Simulation summary

| formula | system | functional | complex binding energy (positive if bound) for (Ca_Ga-Cd_Ga)[+1] from Ca_Ga[+1] + Cd_Ga[0] [eV] | complex binding energy (positive if bound) for (Ca_Ga-Cd_Ga)[0] from Ca_Ga[0] + Cd_Ga[0] [eV] | complex binding energy (positive if bound) for (Ca_Ga-Cd_Ga)[-1] from Ca_Ga[0] + Cd_Ga[-1] [eV] | complex binding energy (positive if bound) for (Ca_Ga-Cd_Ga)[-2] from Ca_Ga[-1] + Cd_Ga[-1] [eV] |
|---|---|---|---|---|---|---|
| GaN (gallium nitride) | Ca_Ga–Cd_Ga pair | HSE06 | 0.26 | 0.26 | 0.33 | -0.50 |